Computed values

When Ag7Zn2Ga2 (space group Imm2, #44) is calculated with DFT-r2SCAN, the convex hull distance ΔE_hull is 52 meV per atom, the cohesive energy is 2.59 eV atom⁻¹, the total density of states (TDOS) at EF is 0.25 per eV per atom, the bare linear specific-heat coefficient γb is 6.6 mJ/(mol K²) and the calculated density is 9.28 g/cm³.

We ran DFT-r2SCAN on CrCo4Ga3 (space group P4/mmm, #123) and found that its convex hull distance ΔE_hull is 37 meV per atom, its cohesive energy is 3.97 eV atom⁻¹, its total density of states (TDOS) at EF is 0.43 per eV per atom, its bare linear specific-heat coefficient γb is 8.16 mJ/(mol K²) and its calculated density is 8.89 g/cm³.

Measurements on Mn3Ir (L12 (AuCu3 type), Pm-3m) find a density of 11070 kg/m³, or 11.07 g/cm³. We ran DFT-r2SCAN on Mn3Ir (space group P2_1/m, #11) and found that its convex hull distance ΔE_hull is 15 meV per atom, its cohesive energy is 4.55 eV atom⁻¹, its total density of states (TDOS) at EF is 0.54 per eV per atom, its bare linear specific-heat coefficient γb is 5.04 mJ/(mol K²), its calculated density is 10.61 g/cm³ and its formation energy with SOC is -0.344 eV atom⁻¹.

We ran DFT-r2SCAN on Ti2NbZn2 (space group P-1, #2) and found that its convex hull distance ΔE_hull is 115 meV per atom, its cohesive energy is 3.84 eV atom⁻¹, its total density of states (TDOS) at EF is 0.78 per eV per atom, its bare linear specific-heat coefficient γb is 9.15 mJ/(mol K²) and its calculated density is 6.66 g/cm³.

We ran DFT-r2SCAN on GaHf4S8 (space group R-3m, #166) and found that its convex hull distance ΔE_hull is 57 meV per atom, its cohesive energy is 5.60 eV atom⁻¹, its total density of states (TDOS) at EF is 0.32 per eV per atom, its bare linear specific-heat coefficient γb is 9.6 mJ/(mol K²), its calculated density is 5.44 g/cm³ and its formation energy with SOC is -1.606 eV atom⁻¹.

When LaGaSn (space group P3m1, #156) is calculated with DFT-r2SCAN, the convex hull distance ΔE_hull is 0.0 meV per atom, the cohesive energy is 4.16 eV atom⁻¹, the total density of states (TDOS) at EF is 0.04 per eV per atom, the bare linear specific-heat coefficient γb is 0.27 mJ/(mol K²), the calculated density is 6.68 g/cm³ and the formation energy with SOC is -0.813 eV atom⁻¹.

We ran DFT-r2SCAN on LaPd4Ga (space group Cmmm, #65) and found that its convex hull distance ΔE_hull is 0.0 meV per atom, its cohesive energy is 4.70 eV atom⁻¹, its total density of states (TDOS) at EF is 0.28 per eV per atom, its bare linear specific-heat coefficient γb is 4.02 mJ/(mol K²) and its calculated density is 9.67 g/cm³.

When CaLa5Sb6 (space group C2/m) is calculated with r2SCAN+rVV10, the convex hull distance ΔE_hull is 41 meV per atom, the cohesive energy is 4.75 eV atom⁻¹, the total density of states (TDOS) at EF is 0.41 per eV per atom, the bare linear specific-heat coefficient γb is 11.8 mJ/(mol K²), the calculated density is 5.87 g/cm³ and the formation energy with SOC is -1.418 eV atom⁻¹.

We ran DFT-r2SCAN on CoRh12Ir3 (space group P4/mmm, #123) and found that its convex hull distance ΔE_hull is 19 meV per atom, its cohesive energy is 5.71 eV atom⁻¹, its total density of states (TDOS) at EF is 1.06 per eV per atom, its bare linear specific-heat coefficient γb is 39.8 mJ/(mol K²), its calculated density is 14.2 g/cm³ and its formation energy with SOC is -0.007 eV atom⁻¹.

We ran DFT-r2SCAN on Sc3Co (space group P2_12_12_1, #19) and found that its convex hull distance ΔE_hull is 17 meV per atom, its cohesive energy is 4.33 eV atom⁻¹, its total density of states (TDOS) at EF is 0.92 per eV per atom, its bare linear specific-heat coefficient γb is 8.72 mJ/(mol K²) and its calculated density is 3.99 g/cm³.

When PuCoSn (space group P-62m, #189) is calculated with DFT-r2SCAN, the convex hull distance ΔE_hull is 98 meV per atom, the cohesive energy is 4.04 eV atom⁻¹, the total density of states (TDOS) at EF is 1.18 per eV per atom, the bare linear specific-heat coefficient γb is 8.34 mJ/(mol K²), the calculated density is 11.57 g/cm³ and the formation energy with SOC is -0.321 eV atom⁻¹.

We ran DFT-r2SCAN on BaPd6As4 (space group P-6m2, #187) and found that its convex hull distance ΔE_hull is 104 meV per atom, its cohesive energy is 3.98 eV atom⁻¹, its total density of states (TDOS) at EF is 0.57 per eV per atom, its bare linear specific-heat coefficient γb is 14.9 mJ/(mol K²) and its calculated density is 9.17 g/cm³.

When Sc2Pt2Zn15 (space group R-3m, #166) is calculated with DFT-r2SCAN, the convex hull distance ΔE_hull is 43 meV per atom, the cohesive energy is 2.51 eV atom⁻¹, the total density of states (TDOS) at EF is 0.42 per eV per atom, the bare linear specific-heat coefficient γb is 18.8 mJ/(mol K²), the calculated density is 8.51 g/cm³ and the formation energy with SOC is -0.322 eV atom⁻¹.

We ran DFT-r2SCAN on Y2NiGa3 (space group Pmm2) and found that its convex hull distance ΔE_hull is 34 meV per atom, its cohesive energy is 4.27 eV atom⁻¹, its total density of states (TDOS) at EF is 0.50 per eV per atom, its bare linear specific-heat coefficient γb is 7.02 mJ/(mol K²) and its calculated density is 6.34 g/cm³.

When Ta4NiGe (space group I422, #97) is calculated with DFT-r2SCAN, the convex hull distance ΔE_hull is 0.0 meV per atom, the cohesive energy is 7.09 eV atom⁻¹, the total density of states (TDOS) at EF is 0.47 per eV per atom, the bare linear specific-heat coefficient γb is 6.66 mJ/(mol K²), the calculated density is 14.7 g/cm³ and the formation energy with SOC is -0.377 eV atom⁻¹.

We ran DFT-r2SCAN on LaPdZn3 (space group P63/mmc) and found that its convex hull distance ΔE_hull is 89 meV per atom, its cohesive energy is 2.95 eV atom⁻¹, its total density of states (TDOS) at EF is 0.50 per eV per atom, its bare linear specific-heat coefficient γb is 5.90 mJ/(mol K²) and its calculated density is 7.54 g/cm³.

We ran DFT-r2SCAN on LaY2Mg5 (space group I4/mmm, #139) and found that its convex hull distance ΔE_hull is 18 meV per atom, its cohesive energy is 2.70 eV atom⁻¹, its total density of states (TDOS) at EF is 0.66 per eV per atom, its bare linear specific-heat coefficient γb is 12.48 mJ/(mol K²) and its calculated density is 3.34 g/cm³.

When La3Ir2PtSn3 (space group P-62m, #189) is calculated with DFT-r2SCAN, the convex hull distance ΔE_hull is 40 meV per atom, the cohesive energy is 5.57 eV atom⁻¹, the total density of states (TDOS) at EF is 0.41 per eV per atom, the bare linear specific-heat coefficient γb is 8.64 mJ/(mol K²), the calculated density is 10.72 g/cm³ and the formation energy with SOC is -0.941 eV atom⁻¹.

We ran DFT-r2SCAN on YAg2Zn2 (space group C2/m, #12) and found that its convex hull distance ΔE_hull is 76 meV per atom, its cohesive energy is 2.80 eV atom⁻¹, its total density of states (TDOS) at EF is 0.34 per eV per atom, its bare linear specific-heat coefficient γb is 4.00 mJ/(mol K²) and its calculated density is 7.75 g/cm³.

When Ti6FeS2 (space group P-62m, #189) is calculated with DFT-r2SCAN, the convex hull distance ΔE_hull is 83 meV per atom, the cohesive energy is 5.08 eV atom⁻¹, the total density of states (TDOS) at EF is 0.68 per eV per atom, the bare linear specific-heat coefficient γb is 14.40 mJ/(mol K²) and the calculated density is 5.21 g/cm³.

When Ba7SrAu3 (space group Cm) is calculated with r2SCAN+rVV10, the convex hull distance ΔE_hull is 19 meV per atom, the cohesive energy is 3.05 eV atom⁻¹, the total density of states (TDOS) at EF is 0.72 per eV per atom, the bare linear specific-heat coefficient γb is 18.7 mJ/(mol K²), the calculated density is 4.87 g/cm³ and the formation energy with SOC is -0.418 eV atom⁻¹.

When Ta2NbRh (space group P4_2/mmc, #131) is calculated with DFT-r2SCAN, the convex hull distance ΔE_hull is 0.0 meV per atom, the cohesive energy is 7.30 eV atom⁻¹, the total density of states (TDOS) at EF is 0.44 per eV per atom, the bare linear specific-heat coefficient γb is 4.12 mJ/(mol K²), the calculated density is 13.63 g/cm³ and the formation energy with SOC is -0.352 eV atom⁻¹.

We ran DFT-r2SCAN on FeRh6Pt (space group P4/mmm, #123) and found that its convex hull distance ΔE_hull is 51 meV per atom, its cohesive energy is 5.43 eV atom⁻¹, its total density of states (TDOS) at EF is 1.20 per eV per atom, its bare linear specific-heat coefficient γb is 22.64 mJ/(mol K²), its calculated density is 13.07 g/cm³ and its formation energy with SOC is -0.057 eV atom⁻¹.

When LaPu2O6 (space group Immm, #71) is calculated with DFT-r2SCAN, the convex hull distance ΔE_hull is 43 meV per atom, the cohesive energy is 6.51 eV atom⁻¹, the total density of states (TDOS) at EF is 0.07 per eV per atom, the bare linear specific-heat coefficient γb is 1.62 mJ/(mol K²), the calculated density is 9.88 g/cm³ and the formation energy with SOC is -3.503 eV atom⁻¹.